Q: What does r²SCAN give for NiFeSiO4 (Imma)?
A: The unit cell volume (Z = 4) is 269.1 Å³.

Task: estimate the r²SCAN result for Ca3Au2Si4 (No. 12).
Answer: volume of the conventional unit cell 388.4 Å³, number of atoms in the cell 18 and volume per atom 21.58 Å³

Q: What does r²SCAN+rVV10 give for NiSi3P4 (No. 121)?
A: The volume of the conventional unit cell is 275.5 Å³ and the number of atoms in the cell is 16.

Q: What does r²SCAN+D4 give for WO2Br2 (Fmm2)?
A: The cell volume is 449.4 Å³ and the number of formula units Z is 4.

Q: What does r²SCAN give for ZrTiGe2N5 (No. 11)?
A: The cell volume is 641.5 Å³, the number of atoms in the cell is 54 and the volume per atom is 11.88 Å³.

Q: What does MACE-MPA-0 (machine-learned potential) give for ordered Cd0.2Zn0.8O (No. 82)?
A: The volume of the conventional unit cell is 264.1 Å³ and the number of atoms in the cell is 20.

Q: What does MACE-MPA-0 (machine-learned potential) give for NbZr2O6 (No. 164)?
A: The unit-cell volume is 100.1 Å³ and the number of formula units Z is 1.

Q: What does HSE06+D3(BJ) give for ZrTe2Se (P21/m)?
A: The unit cell volume is 198.9 Å³ and the number of atoms in the cell is 8.

Q: What does PET-MAD-S 1.6 (machine-learned potential) give for Mg3Cd2HgTe6 (No. 156)?
A: The cell volume V is 414.0 Å³ and the number of formula units Z is 1.

Task: estimate the r²SCAN result for fergusonite GdNbO4.
Answer: cell volume (Z = 4) 304.8 Å³

Q: What does PBEsol give for K2CsNbO4 (No. 82)?
A: The unit cell volume (Z = 2) is 368.0 Å³.

Q: What does r²SCAN give for VCoNiSi3 (R3m)?
A: The cell volume V (hexagonal axes, Z = 3) is 233.2 Å³.

Task: estimate the PET-OMat-S (machine-learned potential) result for Zn7S3Te4 (No. 44).
Answer: volume of the conventional unit cell (28 atoms) 707.3 Å³

Task: estimate the PET-OMat-S (machine-learned potential) result for Fe5CoNi6 (Cmmm).
Answer: unit cell volume (24 atoms) 267.4 Å³

Task: estimate the Stillinger-Weber (force field) result for ordered Cd0.5Zn0.5Te (No. 156).
Answer: volume of the conventional unit cell 496.2 Å³ and number of atoms in the cell 16

Q: What does r²SCAN+rVV10 give for TiMoReTe6 (Cm)?
A: The cell volume V (18 atoms) is 470.7 Å³.

Q: What does r²SCAN give for ordered Ba0.25Ca0.75Se (No. 123)?
A: The conventional cell volume (8 atoms) is 234.1 Å³.

Q: What does PW91 give for RhIrO4 (No. 65)?
A: The volume of the unit cell is 129.6 Å³, the number of atoms in the cell is 12 and the volume per atom is 10.80 Å³.

Q: What does PBEsol give for Pt2SbN3 (No. 4)?
A: The conventional cell volume (12 atoms) is 174.2 Å³.

Q: What does PBEsol give for ZnAl2Te4 (No. 82)?
A: The unit cell volume is 418.5 Å³ and the number of formula units Z is 2.

Task: estimate the r²SCAN+rVV10 result for MnSb4SeS6 (No. 12).
Answer: conventional cell volume (24 atoms) 579.6 Å³

Task: estimate the r²SCANh result for MgIn2Te4 (No. 82).
Answer: unit cell volume (14 atoms) 503.9 Å³

Task: estimate the LDA result for CdSnBi2 (No. 225).
Answer: volume of the unit cell (Z = 4) 430.1 Å³ and volume per atom 26.88 Å³

Q: What does r²SCAN+rVV10 give for ordered Ti3Te0.5Se1.5 (No. 38)?
A: The unit cell volume (20 atoms) is 391.7 Å³ and the volume per atom is 19.58 Å³.

Q: What does PBEsol give for PtCu2 (No. 12)?
A: The cell volume is 151.9 Å³, the number of atoms in the cell is 12 and the volume per atom is 12.66 Å³.

Task: estimate the PBEsol result for Fe3N2 (R-3c).
Answer: cell volume (hexagonal axes, Z = 6) 251.0 Å³ and volume per atom 8.367 Å³

Q: What does PET-OMAD-S (machine-learned potential) give for SnSi3 (P3m1)?
A: The unit cell volume is 92.99 Å³ and the number of atoms in the cell is 4.

Q: What does r²SCAN give for Ta2V3Rh (No. 166)?
A: The volume of the conventional unit cell (hexagonal axes, Z = 3) is 269.5 Å³ and the volume per atom is 14.97 Å³.

Task: estimate the r²SCAN result for LiAgIn2S4 (No. 121).
Answer: volume of the unit cell 377.1 Å³, number of formula units Z 2 and volume per atom 23.57 Å³

Task: estimate the PET-MAD-S 1.6 (machine-learned potential) result for HgZn3SeTe3 (R3m).
Answer: cell volume (hexagonal axes) 687.8 Å³ and number of formula units Z 3

Q: What does r²SCAN+D3(BJ) give for AlSe (No. 63)?
A: The volume of the unit cell is 398.5 Å³ and the number of formula units Z is 8.

Q: What does revPBE+D3(BJ) give for Rb2AuAlF6 (No. 225)?
A: The volume of the conventional unit cell (40 atoms) is 664.7 Å³.